DFT results

crystal  symmetry  system  functional  remark  result
VSn$_4$S$_5$Se$_5$  P3m1  neutral interstitial lithium atom (Li$_{i}$), 45-atom cell  rVV10  -  maximum change in position of a host atom 0.295 Å
Mg$_4$PdSb  C2/c  -  DFT (r2SCAN)  -  calculated energy gap including spin-orbit interaction 0.00 eV
Ga$_3$PSe$_3$  Pmn2$_1$  -  DFT (r2SCAN)  -  second-order elastic constant C$_{44}$ 33.5 GPa; second-order elastic constant C$_{55}$ 38.6 GPa; second-order elastic constant C$_{66}$ 14.0 GPa
V2Pd3Pt4  C2/m  -  DFT (r2SCAN)  -  Fermi-level density of states g(E$_F$) in the presence of SOC 0.86 per eV per atom
Y3Cu4Si4  Immm  -  DFT (r2SCAN)  -  real part ε$_1$ of the complex permittivity for 633 nm light -0.72; imaginary permittivity ε″ at 633 nm 11
Li$_2$HfS$_3$  C2/m  -  DFT (r2SCAN)  -  m$_e$* along b 0.42 m₀; effective electron mass at 5° to the [101] direction 0.47 m₀; effective electron mass at 5° to the [10$\bar{1}$] direction 1.5 m₀
Na$_3$NdAc$_2$Se$_6$  C2/m  -  r2SCAN+rVV10  -  cell volume per atom 29 Å³/atom
zincblende Si$_{0.5}$Ge$_{0.5}$  -  vacancy–fluorine complex (Va$_{Si}$–F$_{i}$), an ordered alloy  hybrid DFT (HSE06)  v_Si–F_i(0) can rearrange into a lower defect  total magnetization for charge state q = 0 1 Bohr magnetons
AgGaSnSe$_4$  I$\bar{4}$  -  r2SCAN+rVV10  -  d$_{NN}$(Ga–Se) 2.42 Å; d$_{NN}$(Sn–Se) 2.55 Å; d$_{NN}$(Ag–Se) 2.63 Å
MgZnTi$_2$O$_6$  C2/c  -  DFT (r2SCAN)  -  E_above_hull 102 meV per atom; E$_{coh}$ 5.81 eV atom⁻¹; D$_{calc}$ 4.05 g/cm^3
EuPd$_2$Sn$_2$  P4/nmm  -  DFT (r2SCAN)  -  absolute local spin moment on Eu including SOC 6.81 Bohr magnetons
mullite-type Bi$_2$Al$_4$O$_9$(010)/cubic GaP(110) heterojunction  -  -  r2SCAN+rVV10 with HSE06 band edges  -  valence band discontinuity ΔE$_v$ (positive if higher in the film) -1.98 eV; conduction band discontinuity ΔE$_c$ (positive if higher in the film) -0.331 eV
Ti$_2$Ni$_3$Cu$_3$  R32  -  DFT-LDA  -  electronic density of states near the Fermi level (within about 0.4 eV) 0.470 states/eV per atom
NbWS2Se2  Pm  +0.8% biaxial strain in the (001) plane  v2-sregTM  -  electronic density of states near the Fermi level (within about 0.4 eV) 0.365 states/eV per atom
CaBi3O(PO4)3  P21/m  -  DFT (r2SCAN)  -  V$_{zz}$ at the Ca nucleus -2.74 ×10²¹ V/m²; Ca quadrupolar asymmetry parameter η$_Q$ 0.87; magnitude of C$_Q$(Ca) 2.71 MHz; frequency of the uppermost Ca NQR line 0.533 MHz
CsNbB$_2$O$_6$  Pmn2$_1$  barium replacing cesium (Ba$_{Cs}$), in the growth that favours it most  r2SCAN with HSE06 band edges  further charges may be stable  defect formation energy ΔH$_D$,q (q = +1, E$_F$ = E$_V$) -3.26 eV